Within PET-OMat-S (machine-learned potential), orthorhombic In2ScN3 (Immm) is found to have an E_f of -0.44 eV/atom.